When F in an interstitial position (F_i) in Cu3PSe4 in Pmn21 is calculated with a hydrogen-like model (on r2SCAN's band mass) (remark: a hydrogen-like estimate), the acceptor energy level E_A measured from the top of the valence band is 0.04 eV and the distance of the deepest charge transition level from the closer band edge is 0.04 eV.
We ran a hydrogen-like model (on r2SCAN's band mass) on Cd replacing In (CdIn) in In3GaP4 in P-43m (remark: a hydrogen-like estimate) and found that its acceptor energy level E_A measured from the top of the valence band is 0.05 eV and its distance of the deepest charge transition level from the closer band edge is 0.05 eV.